La12Ga5Sn (Immm, No. 71) / r²SCAN / number of electrons in occupied 5d states per La atom 2.1 / DOS-weighted average of E − EF over occupied La 5d states -1.19 eV / number of electrons in occupied 4f states per La atom 0.1 / DOS-weighted average of E − EF over occupied La 4f states -0.81 eV / number of electrons in occupied 4s states per Ga atom 1.1 / DOS-weighted average of E − EF over occupied Ga 4s states -5.78 eV
MnRhSn (P63/mmc, No. 194) / r²SCAN / number of electrons in occupied 5p states per Sn atom 3.0 / DOS-weighted average of E − EF over occupied Sn 5p states -3.88 eV
Ba3Bi2MgO9 (P-3m1) / r²SCAN / interband ε2 at 0.5 eV 0.82 / interband ε2 at 0.75 eV 1.3 / interband ε2 at 1 eV 1.6 / interband ε2 at 1.25 eV 1.6 / interband ε2 at 1.5 eV 1.7 / interband ε2 at 2 eV 1.8
Gd2Mo3O12 (P-421m, No. 113) / r²SCAN shifted to the HSE06 gap / RI (long-wavelength limit) 1.91 / ion-clamped dielectric constant 3.66 / refractive index at 589 nm 1.96 / Δn (long-wavelength limit) 0.029 / refractive-index anisotropy at 589 nm 0.032 / Abbe number Vd 29; vs lab value: Gd2Mo3O12 (orthorhombic, Pba2): refractive index = 1.8545 (single crystal, at 532.1 nm, least principal value)
Ba3ZrSn2O9 (P-3m1, No. 164) / r²SCAN / E above hull 0.0 meV atom⁻¹ / cohesive energy 5.79 eV/atom / mass density 6.83 g/cm3 / SOC-corrected formation energy -2.856 eV/atom
Sc2AsSe (P63/mmc, No. 194) / r²SCAN / real part of the dielectric constant at a wavelength of 633 nm 5.3 / imaginary relative permittivity (2nk) at 633 nm 7.1
Ba2AgAuZn (P21/m, No. 11) / r²SCAN / ħω_p (intraband, unscreened) 2.46 eV / lowest bare plasma energy over all polarisations 1.91 eV / lowest bulk plasmon energy 7.40 eV / quasi-static Q_LSPR (−ε1/ε2) at 633 nm 0.69 / solar absorptance of an opaque sample 39 % / luminous transmittance of a 10 nm thick film 43 %
hexagonal HgO (P3121) / HSE06 / calculated band gap Eg 2.5 eV; vs lab value: HgO (Pnma): band gap = 2.19 eV (photoconductivity)
Zn2P2S7 (C2, No. 5) / r²SCAN / highest linear electro-optical (Pockels) coefficient 4.93 pm/V / maximum electro-optic figure of merit n³r 58.4 pm/V / max. EO figure of merit n³r/εr (εr parallel to the field) 7.67 pm/V
La3Ni2S6 (I4/mmm, No. 139), (001) in-plane biaxial strain of +2.4%, no out-of-plane cell relaxation / GGA-PBEsol / DOS near EF (about ±0.4 eV) 0.547 states/eV per atom / E_strain 15.22 meV atom⁻¹ / mean biaxial stress (tension positive) 4.517 GPa
rock-salt ScN (Fm-3m) / r²SCAN / max. principal κL (300 K, BTE, r2SCAN) 39.38 W m-1 K-1 / r2SCAN isotope effect P = (κ_pure − κ_nat)/κ_nat on the lattice thermal conductivity at 300 K 0.04 %
Sr2AuAsO6 (C2/m), +1.5% biaxial strain in the (010) plane / HSE06 / a-axis lattice constant 10.81 Å / b-axis length 5.213 Å / lattice parameter c 5.129 Å / mass density 6.724 g/cm3 / average nearest-neighbor distance ⟨dNN⟩ 1.993 Å / distance from arsenic to the closest atom in its first coordination shell 1.777 Å
Sr3Ta2O3S4 (P63), on the lattice of Ba3Ta2O3S4 / r²SCAN / DOS near EF (about ±0.4 eV) 0.270 states/eV per atom
CuPt-ordered Ga0.5Al0.5As / r²SCAN with independent particles and HSE06's gap / spread in the absorption edge across light polarizations 0.08 eV / independent-particle electronic dielectric constant 9.21 / maximum theoretical power conversion efficiency (PCE) of a solar absorber layer 500 nm thick 25.4 % / linear absorption coefficient at a wavelength of 589 nm 2.73 per μm
PI3 (P63, No. 173) / AFQMC on cohesion (with the RPA's size correction) / cohesive energy from auxiliary-field quantum Monte Carlo 2.04 eV/atom / relative correlation contribution to the cohesive energy 72 %
Cs2ZrSe3 (Cmcm) / r²SCAN / softest optical mode frequency at q = 0 (negative if unstable) 30.48 cm-1
Ag deposited on InGaAs2(001) / r²SCAN with HSE06 band edges (remark: this method failed a lab check: a barrier's change between two contacts on one III–V crystal; this method failed a lab check: a barrier's change between two nitrides or other such compounds on Si or Ge) / electron barrier height 0.06 eV / hole barrier height 0.46 eV
Y2MgRh5Si2 (P4/mbm, No. 127) / r²SCAN / first-neighbor distance r(Rh–Si) 2.37 Å / first-neighbor distance r(Y–Si) 2.80 Å / first-neighbor distance r(Mg–Rh) 2.82 Å
LuY7O12 (I212121) / r²SCAN / E above hull 1 meV atom⁻¹ / cohesive energy 7.23 eV/atom / mass density 5.55 g/cm3
SrTiIrO6 (P312, No. 149) / r²SCAN / average Sr Bader charge 1.71 e / average Ti Bader charge 2.34 e / average Ir Bader charge 2.30 e / average O Bader charge -1.06 e
AmI2 (P21/c) / r²SCAN+rVV10 / specific heat at constant volume at 298 K 0.149 J g⁻¹ K⁻¹
Ca2BiInO6 (P21/c) / r²SCAN / frequency of the highest phonon mode 654 cm-1 / highest LO phonon frequency at Γ 654 cm-1 / ⟨ωph⟩ 306 cm-1 / Debye temperature ΘD based on the mean phonon frequency ⟨ω⟩ 587 K / maximum phonon gap 23 cm-1 / zero-point energy (ZPE) 56.9 meV atom⁻¹
ordered W0.5Mo0.5S2 (P-6m2, No. 187), T = 600 K / r²SCAN+rVV10 / heat-carrier mean free path (median) 120 nm / median phonon group velocity (heat-carrying modes) 3.2 km s⁻¹ / median lifetime of heat-carrying phonons 27 ps
SrCuScSe2S (Cmcm, No. 63) / r²SCAN / bulk modulus K 63 GPa
LiBa2Fe2N3 (C2/c, No. 15), T = 300 K / r²SCAN / phonon frequency below which 50% of the heat is carried 49 cm-1 / phonon frequency below which 90% of the heat is carried 138 cm-1
Ca3Au4(BF4)2F24 (P3, No. 143) / r²SCAN+rVV10 / sliding barrier ΔE_slide 1.70 meV/Å² / energy barrier for interlayer sliding at the more resistant gap if two exist 1.70 meV/Å²
tetragonal TiAl(110)/tetragonal ZrSiO4(100) junction / r²SCAN+rVV10 / shortest nearest-neighbor distance across the interface 1.85 Å / interface dipole 0.17 eV
KLaGeS4 (P21) / r²SCAN+rVV10 and r²SCAN (remark: signs depend on the cell's orientation) / e34 component of the piezoelectric stress tensor -0.05 C/m² / e36 component of the piezoelectric stress tensor 0.05 C/m²
ordered In0.25Al0.75As (P-43m, No. 215), As vacancy (VAs) / HSE06 (remark: further charges may be stable) / (+3/+1) charge transition level above the VBM 0.25 eV / (+3/+1) charge transition level below the CBM 1.93 eV / (+1/−1) charge transition level above the VBM 1.30 eV / (+1/−1) charge transition level below the CBM 0.88 eV / (−1/−2) charge transition level above the VBM 1.88 eV / (−1/−2) charge transition level below the CBM 0.30 eV
Mg3NiAl3Ge2 (P-62m) / r²SCAN / plasma energy 4.30 eV / root-mean-square Fermi velocity 8.34 ×10⁵ m/s / product of resistivity and mean free path 23.5 ×10⁻¹⁶ Ω m² / smallest intraband plasma frequency 3.53 eV / largest principal plasma frequency 5.51 eV / ρ × λ (best axis) 15.5 ×10⁻¹⁶ Ω m²
NaLiB2C2 (P-6m2) / r²SCAN / mass density 2.46 g/cm3 / energy relative to competing phases 16 meV atom⁻¹ / cohesive energy 5.32 eV/atom
Co2MnS4 (P4122, No. 91) / r²SCAN / Co 3d contribution to N(EF) in states per eV per Co atom 0.56 / Mn 3d contribution to N(EF) in states per eV per Mn atom 0.34 / S 3p contribution to N(EF) in states per eV per S atom 0.15